Formula  Space group  Method  Remark  Result
Hf₃Te₂SeH₃I₃  Cm  HSE06+D3  -  mass density 7.932 g/cm3; mean distance to the closest neighbouring atom 2.482 Å; lattice parameter along the a axis 6.387 Å; b-axis length 11.06 Å; c 7.722 Å; lattice angle β of the conventional cell 105.9 °
SrAu₂GeS₄  I222  r2SCAN and r2SCAN+rVV10  signs depend on the cell's orientation  Pockels coefficient r41 3.98 pm/V; Pockels coefficient r52 1.24 pm/V; Pockels coefficient r63 0.81 pm/V
Mg₅NiPd₂In₂  P4/mbm  r2SCAN  -  average volume per atom 18.7 Å³ per atom
EuMnOS  P6₃mc  r2SCAN  -  average volume per atom 18.8 Å³ per atom